Computed values

Within r2SCAN+rVV10 shifted to the HSE06 gap, RbNaMg2As2 in P4mm is found to have a long-wavelength limit of the optical refractive index n∞ of 2.61, a high-frequency dielectric constant ε∞ of 6.82, a n at 589 nm of 3.02, a long-wavelength refractive-index anisotropy of 0.008, an optical birefringence at 589 nm of 0.254 and an energy at which direct absorption first reaches 1 per micrometre of 1.59 eV.

Within r2SCAN+rVV10, CsCu3S2 in P-3m1 is found to have a distance to the convex hull of 15 meV atom⁻¹, a crystal binding energy relative to isolated atoms of 3.81 eV per atom and a mass per unit volume of 4.09 g/cm³.

europium hexaboride in Pm-3m was studied in HSE06, where its incompressibility equals 155 GPa. When it is measured, the bulk modulus is 167 GPa (single crystal, 200 K, ultrasonic).

GdHf3Ti8O23F in P1 was studied in r2SCAN, where its mean atomic volume equals 11.7 Å3/atom.

Within r2SCAN, Y3As2Se in P-3m1 is found to have a minimum Y–As interatomic distance of 2.83 Å and a minimum Y–Se interatomic distance of 2.97 Å.

CrIrF6 in R-3 was studied in r2SCAN+U and HSE06, where its highest infrared-active longitudinal optical mode frequency equals 674 1/cm.

Electrons as charge carriers in In4AsP3 in Amm2 was studied in HSE06 + SOC, where its thermopower at 900 K for a doping level of 1e+18 cm⁻³ equals -315 uV/K and its thermopower at 900 K for a doping level of 1e+19 cm⁻³ equals -144 uV/K.

Within r2SCAN, BaMg11Ag in C2/m is found to have a plasma energy ħω_p of 4.07 eV, a root-mean-square Fermi velocity of 5.78 ×10⁵ m/s, a ρλ of 19.0 ×10⁻¹⁶ Ω m², a smallest principal plasma frequency of 3.63 eV, a largest principal plasma frequency of 4.63 eV and a resistivity–mean free path product along the best axis of 15.9 ×10⁻¹⁶ Ω m².